crystal	symmetry	theory	remark	result
monoclinic NiCs₂P₂O₇	Cc	PBE+U	-	volume of the conventional unit cell (Z = 4) 944.2 Å³
CsRb2BiCl6	P21/c	r²SCAN+rVV10	-	volume of the conventional unit cell 700.8 Å³; number of formula units Z 2; volume per atom 35.04 Å³
tetragonal Au₄ScCa	P4/mmm	r2SCAN meta-GGA	-	volume of the conventional unit cell 118.1 Å³; number of formula units Z 1; volume per atom 19.68 Å³
cubic Zn₆Ru	Fm-3m	HSE06 hybrid DFT	-	volume of the conventional unit cell 428.7 Å³; number of atoms in the cell 28
Mg3S2Se	P3m1	MACE-MPA-0+D3(BJ) (machine-learned potential)	-	volume of the conventional unit cell (Z = 1) 142.3 Å³
rhombohedral Sc₄Mg₃N₆	R-3m	r2SCAN meta-GGA	-	volume of the conventional unit cell (hexagonal axes) 912.6 Å³; number of atoms in the cell 78
hexagonal PtZr₃Hf₃Sb₂	P-62m	r2SCAN meta-GGA	-	volume of the conventional unit cell (9 atoms) 193.9 Å³
tetragonal AgPd₆Ta	P4/mmm	r2SCAN meta-GGA	-	volume of the conventional unit cell 122.8 Å³; number of atoms in the cell 8
GeO2	C2/m	SevenNet-l3i5 (machine-learned potential)	-	volume of the conventional unit cell 271.4 Å³; number of formula units Z 8
rhombohedral VTaLi₂O₆	R3	DFT (PBE)	-	volume of the conventional unit cell (hexagonal axes) 309.2 Å³; number of atoms in the cell 30; volume per atom 10.31 Å³
trigonal Zr₄Si₂CN	P-3m1	MS0	-	volume of the conventional unit cell 126.2 Å³; number of atoms in the cell 8; volume per atom 15.78 Å³
orthorhombic Zn₂CdTe₃	Imm2	r²SCAN+rVV10	-	volume of the conventional unit cell (12 atoms) 361.3 Å³
La4AsPI4	C2/m	r²SCAN+D3(BJ)-ATM	-	volume of the conventional unit cell (20 atoms) 723.5 Å³; volume per atom 36.18 Å³
Ni2InO4	R-3m	HSE06 hybrid DFT	-	volume of the conventional unit cell (hexagonal axes, Z = 6) 459.9 Å³
TlLuO2Cl2	P21/m	r²SCAN+rVV10	-	volume of the conventional unit cell (12 atoms) 248.6 Å³
monoclinic TlNaS₂	C2/m	PET-MAD-S 1.6 (machine-learned potential)	-	volume of the conventional unit cell (8 atoms) 177.5 Å³
tetragonal Mn₂YbGe₂	I4/mmm	MACE-MPA-0 (machine-learned potential)	not the ground state	volume of the conventional unit cell 169.1 Å³; number of atoms in the cell 10
orthorhombic HfCu₂BaSe₄	I222	DFT (PBEsol)	-	volume of the conventional unit cell 408.8 Å³; number of formula units Z 2; volume per atom 25.55 Å³
monoclinic TaWCN	Pm	SevenNet-0 (machine-learned potential)	-	volume of the conventional unit cell 175.7 Å³; number of formula units Z 4; volume per atom 10.98 Å³
monoclinic ordered Sc₀.₅Al₀.₅YN₂	P2/m	TM	-	volume of the conventional unit cell 98.11 Å³; number of atoms in the cell 8; volume per atom 12.26 Å³
tetragonal AcBaSb	I4/mmm	r²SCAN+rVV10	-	volume of the conventional unit cell 488.4 Å³; number of atoms in the cell 12
tetragonal calcium plumbate (Ca₂PbO₄)	I4/mmm	DFT (PBEsol)	-	volume of the conventional unit cell 209.9 Å³; number of formula units Z 2
orthorhombic W₂NbTiN₄	Amm2	DFT (PBEsol)	-	volume of the conventional unit cell 159.9 Å³; number of formula units Z 2
NaLiTe	P42/mmc	SCAN+rVV10	-	volume of the conventional unit cell (Z = 2) 166.4 Å³
tetragonal ordered SrS₀.₂₅Se₀.₇₅	P4/mmm	PET-OMAD-S (machine-learned potential)	-	volume of the conventional unit cell (8 atoms) 231.7 Å³
triclinic C₁₁H₁₀BrN₃O	P-1	r²SCAN+rVV10	-	volume of the conventional unit cell 522.1 Å³; number of formula units Z 2
SiGe	P3m1	GFN1-xTB (tight binding)	-	volume of the conventional unit cell 277.4 Å³; number of atoms in the cell 12; volume per atom 23.12 Å³
tetragonal Cu₄Si₅O₁₂	P-42₁c	r2SCAN meta-GGA	-	volume of the conventional unit cell (42 atoms) 664.4 Å³
rutile-type nickel(II) fluoride	-	r2SCAN meta-GGA	-	volume of the conventional unit cell (6 atoms) 66.30 Å³; volume per atom 11.05 Å³
orthorhombic SnCuNi₂	Pmmn	DFT (PBEsol)	-	volume of the conventional unit cell (Z = 2) 102.4 Å³
La2Pt2Cd	C2/m	SG4	-	volume of the conventional unit cell 231.5 Å³; number of formula units Z 2
CaIrGaSi	R3m	r2SCAN meta-GGA	-	volume of the conventional unit cell (hexagonal axes) 235.8 Å³; number of formula units Z 3